Calculated properties

NiPbF6 (R-3, #148), temperature: 300
functional: HSE06
remark: without scattering by spins
largest principal value of the lattice thermal conductivity tensor at room temperature (HSE06, phonon BTE): 5.32 W/(m K)
Tr(κL)/3 of the isotope-pure crystal at room temperature from the phonon Boltzmann equation with HSE06: 4.24 W/(m K)
κ_lat (a axis, 300 K, HSE06 BTE): 3.69 W/(m K)
lattice thermal conductivity κb at room temperature from HSE06 BTE calculations: 3.69 W/(m K)
κL along c at room temperature (HSE06, phonon BTE): 5.32 W/(m K)

MgTeO4 (Pbcn, #60), temperature: 300
functional: HSE06
largest principal value of the lattice thermal conductivity tensor at room temperature (HSE06, phonon BTE): 9.09 W/(m K)
Tr(κL)/3 of the isotope-pure crystal at room temperature from the phonon Boltzmann equation with HSE06: 7.00 W/(m K)
proportion of heat-carrying phonon scattering due to 4-phonon interactions at room temperature (Peierls-Boltzmann equation, HSE06 hybrid functional): 3.1 %
Λ50 at room temperature (phonon BTE, HSE06): 40.1 nm
κ_lat (a axis, 300 K, HSE06 BTE): 6.03 W/(m K)
lattice thermal conductivity κb at room temperature from HSE06 BTE calculations: 5.52 W/(m K)

Hg4MgTe5 (I-4, #82), temperature: 300
functional: HSE06
largest principal value of the lattice thermal conductivity tensor at room temperature (HSE06, phonon BTE): 1.10 W/(m K)
Tr(κL)/3 of the isotope-pure crystal at room temperature from the phonon Boltzmann equation with HSE06: 1.08 W/(m K)
proportion of heat-carrying phonon scattering due to 4-phonon interactions at room temperature (Peierls-Boltzmann equation, HSE06 hybrid functional): 28.5 %
Λ50 at room temperature (phonon BTE, HSE06): 173.2 nm
κ_lat (a axis, 300 K, HSE06 BTE): 1.10 W/(m K)
lattice thermal conductivity κb at room temperature from HSE06 BTE calculations: 1.10 W/(m K)

chalcopyrite LiInTe2 (I-42d), temperature: 300
functional: HSE06
largest principal value of the lattice thermal conductivity tensor at room temperature (HSE06, phonon BTE): 7.09 W/(m K)
Tr(κL)/3 of the isotope-pure crystal at room temperature from the phonon Boltzmann equation with HSE06: 5.79 W/(m K)
proportion of heat-carrying phonon scattering due to 4-phonon interactions at room temperature (Peierls-Boltzmann equation, HSE06 hybrid functional): 21.8 %
Λ50 at room temperature (phonon BTE, HSE06): 156.6 nm
κ_lat (a axis, 300 K, HSE06 BTE): 4.97 W/(m K)
lattice thermal conductivity κb at room temperature from HSE06 BTE calculations: 4.97 W/(m K)